{"formula": "Ti2Ir2PdCuAl2", "sg": "#115", "case": "193Ir Mössbauer parameters", "xc": "r2SCAN", "mean isomer shift against Ir metal [mm/s]": 1.28}
{"formula": "Ba2Ir3CuSb4", "sg": "P-4m2", "case": "193Ir Mössbauer spectrum", "xc": "r2SCAN", "mean isomer shift against Ir metal [mm/s]": -0.34}
{"formula": "Nb2CoIr5", "sg": "#38", "case": "193Ir Mössbauer parameters", "xc": "r2SCAN", "mean isomer shift against Ir metal [mm/s]": 0.79}
{"formula": "Ti2NiIr2CuGa2", "sg": "#115", "case": "193Ir Mössbauer parameters", "xc": "r2SCAN", "mean isomer shift against Ir metal [mm/s]": 0.99}